Simulation summary

Ga2IrV3Zr2 (space group Imm2) by DFT-PBEsol → net moment 0.45 μB per formula unit
Mo2FeSrBa2O9 (space group P4mm) by DFT (r2SCAN) → net moment 0.00 μB per formula unit
Ba2La2Cu2Ti2O11 (space group P4/mmm) by r2SCAN+U → net moment 0.00 μB per formula unit
Sb3Fe2AlO9 (space group Cmmm) by DFT-PBEsol (remark: another spin order may be lower) → net moment 5.40 μB per formula unit